Computed values

MgMn3V4O12 (space group Im-3) by PBE -> cell volume V (40 atoms) 405.4 Å³
Hf3NbC2N2 (space group No. 99) by PBEsol -> unit-cell volume 92.69 Å³, number of atoms in the cell 8